DFT results

Calculations on BaGeRuO5 in C2/c, no. 15 with r²SCAN shifted to the HSE06 gap yield a refractive index at 589 nm normal to the bc plane of 2.18, an index of refraction for b-polarized light (589 nm) of 2.22 and a refractive index for 589 nm light polarised parallel to the c-axis of 3.72.